First-principles data

formula  symmetry  method  result
LaB2O4Cl  P-1  r²SCAN  unit cell volume 217.1 Å³; number of formula units Z 2
TiZrSe2Te2  P2/m  LDA  unit cell volume 143.0 Å³; number of formula units Z 1
HgMg5O6  P2/m  MACE-MPA-0 (machine-learned potential)  unit cell volume (12 atoms) 126.2 Å³
Mg3CaC8  Immm  PET-OMAD-S (machine-learned potential)  unit cell volume 329.1 Å³; number of formula units Z 2
Sn4Cu2AuNi  P3m1  SCAN  unit cell volume (8 atoms) 148.8 Å³; volume per atom 18.61 Å³
YLiSe2  P3m1  PET-MAD-S 1.6 (machine-learned potential)  unit cell volume (4 atoms) 101.7 Å³
Sc3YS8  P1  r²SCAN  unit cell volume 246.1 Å³; number of atoms in the cell 12
AgK2P  Cmcm  r²SCAN  unit cell volume (16 atoms) 449.1 Å³; volume per atom 28.07 Å³
ScS2  R3m  rev-vdW-DF2  unit cell volume (hexagonal axes, Z = 3) 196.9 Å³
half-Heusler PtHfGe  -  PET-MAD-S 1.6 (machine-learned potential)  unit cell volume 229.4 Å³; number of formula units Z 4
ScB3N4  Imm2  rVV10  unit cell volume 155.4 Å³; number of formula units Z 2
Al5As2Bi3  R3m  HSE  unit cell volume (hexagonal axes) 844.7 Å³; number of atoms in the cell 30